Computed values

r2SCAN meta-GGA run on PbAg2SnS4 (Imma, no. 74) finished: mean atomic volume = 21.1 Å³/atom
HSE06 with spin–orbit coupling run on SrZrGe2O7 (C2), holes finished: Seebeck coefficient S at T = 300 K and doping concentration 1e+18 cm⁻³ = 672 μV K⁻¹, Seebeck coefficient S at T = 300 K and doping concentration 1e+19 cm⁻³ = 475 μV K⁻¹, Seebeck coefficient S at T = 300 K and doping concentration 1e+20 cm⁻³ = 282 μV K⁻¹, Seebeck coefficient S at T = 300 K and doping concentration 1e+21 cm⁻³ = 124 μV K⁻¹
r2SCAN meta-GGA run on CaPt2Ge2(100) surface (P4/nmm, no. 129), outermost layer CaPt2Ge2, subsurface CaPt2Ge2 finished: mean in-plane tensile surface stress = 1.5 N/m
r2SCAN+rVV10 run on Sn (100)/KBr (001) finished: interlayer distance at the interface = 3.57 Å
r2SCAN meta-GGA run on Sc4RuPd2In (R-3m) finished: minimum scandium–ruthenium bond distance d_min = 2.67 Å, minimum scandium–palladium bond distance d_min = 2.77 Å, minimum scandium–indium bond distance d_min = 2.97 Å
r2SCAN meta-GGA run on Co7Ni (Fm-3m), (110) surface, ending in half a plane of Co over Co3Ni finished: Δz of surface Co (positive away from the slab center) = -0.18 Å
OFR2 run on Nb2Pd (Fmmm, no. 69), (100) in-plane biaxial strain of -1% finished: DOS near EF (about ±0.2 eV) = 0.691 states/eV per atom, average vF = 5.063 10⁵ m/s, strain energy per atom = 1.721 meV/atom, average in-plane stress (tensile positive) = -1.525 GPa
the study of a defect (r2SCAN, against HSE06's band edges) run on YSc2N3 (P-3m1, no. 164), copper interstitial defect (Cu_i) finished: defect formation energy for a midgap Fermi level, minimized over the allowed atomic chemical potentials = 3.82 eV, midgap interstitial formation energy E_form relative to the elemental phase = 3.82 eV
r2SCAN meta-GGA run on YZrCo6B4 (Pmmm) finished: Y 4d orbital occupancy per atom = 2.2, band center ε_4d − EF of occupied Y states = -3.00 eV, Zr 4d orbital occupancy per atom = 3.0, band center ε_4d − EF of occupied Zr states = -2.81 eV, Co 3d orbital occupancy per atom = 7.8, band center ε_3d − EF of occupied Co states = -2.40 eV
evGW@r2SCAN run on Ca2SnSe4 (Cmmm, no. 65) finished: calculated bandgap energy = 1.88 eV
r2SCAN meta-GGA run on Sc4PdAl3 (P4/mmm, no. 123) finished: DOS at EF = 0.37 per eV per atom
r2SCAN meta-GGA run on YCo2B2 (P-1) finished: Y 4d orbital occupancy per atom = 2.0, band center ε_4d − EF of occupied Y states = -3.12 eV, Co 3d orbital occupancy per atom = 7.8, band center ε_3d − EF of occupied Co states = -2.31 eV, B 2p orbital occupancy per atom = 2.6, band center ε_2p − EF of occupied B states = -3.74 eV
r2SCAN with HSE06 band edges run on anosovite-type tantalum(V) nitride, fluorine-on-nitrogen substitution (F_N), at (0, 0.05, 0.12), Wyckoff 8f, μi from equilibrium with the crystal's decomposition phases (remark: further charges may be stable) finished: midgap formation energy = -1.18 eV
r2SCAN with spin–orbit coupling run on Na5MnI8 (Cmmm) finished: orbital magnetic moment of manganese with spins along the b axis = 0.079 Bohr magnetons
r2SCAN meta-GGA run on ordered Mg0.75Cd0.25S (P-43m, no. 215) finished: rate of change of the band gap with pressure = 69.4 meV/GPa, calculated ∂Eg/∂(ln V) = -4.16 eV, calculated direct band gap deformation potential ∂Eg,dir/∂ln V = -4.16 eV, bulk modulus = 59.9 GPa
r2SCAN meta-GGA run on FeCo (Imma, no. 74) finished: interband part of Im ε(ω) at a photon energy of 3 eV = 19, interband part of Im ε(ω) at a photon energy of 5 eV = 5.0